Computed values

crystal  space group  system  theory  result
K2MgZr2S6  C2/m  -  r2SCAN+rVV10  volume 24.5 Å³ per atom
GeNZr$_{2}$  P6$_{3}$/mmc  -  r2SCAN  net moment 0.00 μB per atom
CdLiSe$_{3}$Tl  Cm  (5 1 -2)-oriented surface  r2SCAN+rVV10  surface energy 0.47 J/m²
TaNb6C2N5  P-6m2  -  LDA  density of states within about 0.4 eV of the Fermi level 0.383 states/eV per atom
Na$_{3}$S$_{6}$ScY$_{2}$  C2/m  -  r2SCAN  electron density of states mass 1.4 m_e; effective density of conduction states at 300 K 4.2e+19 per cm³; distance to the next conduction band 0.36 eV; hole mass 0.94 m_e; hole density of states mass 1.9 m_e; effective density of valence states at 300 K 6.4e+19 per cm³
EuGe2-type BaSi$_{2}$  -  under biaxial strain of -2.25% in the (11-20) plane, other dimensions fixed  HSE06  density of states within about 0.2 eV of the Fermi level 0.251 states/eV per atom; mean Fermi velocity 6.230 10⁵ m/s
Ta2Au  Fmmm  -  vdW-DF-cx  density of states within about 0.4 eV of the Fermi level 0.656 states/eV per atom
W2SeTe3  Pmc21  sheet, 3 layers  r2SCAN+rVV10  cleavage energy 0.39 J/m²
Ir$_{2}$NiSn  P4/mmm  -  HSE06  density of states within about 0.2 eV of the Fermi level 0.512 states/eV per atom; mean Fermi velocity 4.022 10⁵ m/s
Co$_{2}$Ga$_{3}$Hf$_{3}$Ir  P-62m  -  r2SCAN  states at Fermi level with spin-orbit coupling 0.63 per eV per atom
Fe$_{2}$La$_{2}$O$_{7}$  Fd-3m  -  r2SCAN+U  magnetisation 0.67 T; spin polarisation at Fermi level 100 %
TiTaCo6  Fm-3m  -  PET-OMat-S (machine-learned potential)  energy of formation -0.25 eV per atom
Zr2Pt2GaBi  I-42d  -  r2SCAN  mean electron mass 0.92 electron masses
AuIn$_{2}$S  R-3m  -  r2SCAN  permittivity at 633 nm (ε1) -8.3; permittivity at 633 nm (ε2) 19
BiCu$_{2}$Hg  Pmmn  -  N12  density of states within about 0.2 eV of the Fermi level 0.339 states/eV per atom
HoAu3Al7  R-3c  -  r2SCAN  electron phonon coupling lambda 0.21; three lowest branches share of lambda 11 %; superconducting temperature without 4f moments 0.00 K; superconducting temperature anisotropic without 4f moments 0.00 K; Sommerfeld coefficient with phonon enhancement 5.8 mJ/(K² mol of formula units); states of both spins at Fermi level 0.18 per eV per atom